When tetragonal Co2TiMg (space group P4/mmm, tetragonal) is calculated with r²SCAN, the ⟨q_Bader⟩(Mg) is 1.55 e, the ⟨q_Bader⟩(Ti) is 1.30 e and the ⟨q_Bader⟩(Co) is -1.43 e.
When orthorhombic Sn2Cu4Y3Si2 (space group Immm, orthorhombic) is calculated with r²SCAN, the Fermi-level DOS projected onto Y 4d orbitals (per eV per Y atom) is 0.38, the Fermi-level DOS projected onto Cu 3d orbitals (per eV per Cu atom) is 0.068, the Fermi-level DOS projected onto Sn 5s orbitals (per eV per Sn atom) is 0.015, the Fermi-level DOS projected onto Sn 5p orbitals (per eV per Sn atom) is 0.24 and the Fermi-level DOS projected onto Si 3p orbitals (per eV per Si atom) is 0.10.
We ran r²SCAN+U+rVV10 on VSbO4Se (space group P4/nmm) (remark: the magnetic order is undecided) and found that its largest local moment is 0.11 μ_B, its μ_0M_s is 0.01 T and its spin polarization ratio at the Fermi energy (absolute value) is 38 %.
When a monoclinic HfSe3(102) slab (space group P2_1/m, monoclinic) is calculated with r²SCAN+rVV10, the surface energy γ is 0.3 J/m^2.
We ran r²SCAN+rVV10 on amorphous Hf59Ti29Y12 oxide (remark: a learned potential made the glass) and found that its average Born dynamical charge of hafnium is 5.08 e, its average Born dynamical charge of oxygen is -2.52 e, its average Born dynamical charge of titanium is 4.73 e and its average Born dynamical charge of yttrium is 4.08 e.
When cubic Zn2Mo3N (space group P4_132, cubic) is calculated with r²SCAN, the real relative permittivity (n² − k²) at 633 nm is 2.2 and the dielectric loss factor ε″ at 633 nm wavelength is 23.
We ran r²SCAN on tetragonal In2AuMg4 (space group I4/mmm, tetragonal) and found that its nearest-neighbour Mg–Au distance is 2.75 Å and its nearest-neighbour Mg–In distance is 3.13 Å.
When orthorhombic SnVSb (space group Fmmm, orthorhombic) is calculated with r²SCAN, the average Bader volume per V atom is 12.7 Å^3, the average Bader volume per Sn atom is 23.9 Å^3 and the average Bader volume per Sb atom is 25.7 Å^3.
We ran WC on tetragonal SnMg3S4 (space group P4/mmm, tetragonal) (+3.6% [100]/[001] shear strain) and found that its electronic density of states near the Fermi level (within about 0.2 eV) is 0.022 states/eV per atom.
We ran DD-RSH-CAM on a S vacancy (VS) in orthorhombic ScAgBaS3 (space group Pnma, orthorhombic) (Wyckoff site 4c, atomic coordinates 0.11, 0.25, 0.86) (remark: further charges may be stable) and found that its ε(0/2+) − Ev is 0.80 eV and its Ec − ε(0/2+) is 1.54 eV.
When Rb3Er3PaS8 (space group R-3m) is calculated with r²SCAN+rVV10 (remark: 4f levels left out), the hull distance is 11 meV/atom, the density is 4.87 g cm⁻³, the net magnetic moment excluding 4f moments is 0.00 μB per formula unit and the ΔEf with SOC is -2.110 eV/atom.
When Hf2NbSn (space group P4/mmm) is calculated with r²SCAN, the reflectivity (450 nm) is 51 %, the reflectivity (550 nm) is 53 %, the reflectivity (633 nm) is 52 % and the reflectivity (650 nm) is 53 %.